{"compound": "Mg3ZnSb4", "space_group": "P21", "method": "r²SCAN+rVV10", "modulus of elasticity in shear [GPa]": 21, "Young's modulus (Y) [GPa]": 55}
{"compound": "monoclinic In2Te3", "space_group": "C2/m, no. 12", "experiment": "In2Te3 (α, F-43m): band gap 1.1 eV (298 K)", "method": "hybrid DFT (HSE06)", "calculated electronic band gap [eV]": 0.07}
{"compound": "Rb2NaErF6", "space_group": "Fm-3m", "method": "DFT (r2SCAN)", "second-order elastic constant C11 [GPa]": 84.3, "second-order elastic constant C12 [GPa]": 21.1, "second-order elastic constant C44 [GPa]": 19.9}
{"compound": "AlGaN (Al fraction 0.9375)/AlGaN (Al fraction 0.8125) on a (0001) GaN substrate", "method": "HSE06+SOC", "remark": "this method failed a lab check: barrier for holes", "ΔE_v (Al0.9375Ga0.0625N relative to Al0.8125Ga0.1875N) [eV]": -0.027}
{"compound": "cubic Pd3In", "space_group": "Pm-3m, no. 221", "system": "-1.6% strain applied along the [110] axis", "method": "hybrid DFT (HSE06)", "mean density of states in a window of roughly ±0.2 eV centred on E_F [states/eV per atom]": 0.453, "mean Fermi velocity ⟨v_F⟩ [10⁵ m/s]": 5.696, "E(ε) − E(0) [meV atom⁻¹]": 1.305, "stress along the uniaxial loading direction (positive for tension) [GPa]": -1.568}
{"compound": "trigonal In5GaP5As", "space_group": "P3m1, no. 156", "method": "DFT-PBEsol", "volume [Å³ per atom]": 24.9}
{"compound": "laurionite-type HPbOI", "system": "(010) face, t_film = 8.3 Å", "method": "hybrid DFT (HSE06)", "film thickness t from the outermost nuclear positions [Å]": 8.249, "minimum nearest-neighbour distance [Å]": 0.960}
{"compound": "monoclinic NaTlCuCl6", "space_group": "C2, no. 5", "method": "r²SCAN+rVV10 shifted to the HSE06 gap", "n_∞": 1.85, "high-frequency dielectric constant ε_∞": 3.42, "RI at 589 nm": 1.90, "birefringence in the long-wavelength limit": 0.149, "birefringence at 589 nm": 0.178, "Abbe number V_d": 22}
{"compound": "tetragonal BaYSn2", "space_group": "P4/mmm, no. 123", "method": "DFT (r2SCAN)", "interband ε_2 at 3 eV": 12, "interband ε_2 at 5 eV": 7.0}
{"compound": "orthorhombic SrMnN2", "space_group": "Cmce, no. 64", "method": "DFT (r2SCAN)", "electron effective mass along b [m0]": 2.0, "electron effective mass along the c axis [m0]": 2.9, "effective mass of electrons along the crystallographic a axis [m0]": 6.3}
{"compound": "paramontroseite VO2", "space_group": "Pnma, no. 62", "method": "DFT-PBEsol", "mean density of states in a window of roughly ±0.4 eV centred on E_F [states/eV per atom]": 0.511, "spin polarization near E_F [%]": 86.42, "maximum local spin moment [Bohr magnetons]": 0.839}
{"compound": "monoclinic Pd3BiTe", "space_group": "P2/m, no. 10", "method": "DFT (r2SCAN)", "bare intraband plasma frequency ħω_p [eV]": 4.05, "lowest bare plasma energy over all polarisations [eV]": 3.55, "position of the lowest plasmon resonance [eV]": 13.04, "−ε_1/ε_2 at 633 nm": 0.24, "solar absorptance at zero transmittance [%]": 39, "daylight transmittance of a 10 nm film [%]": 31}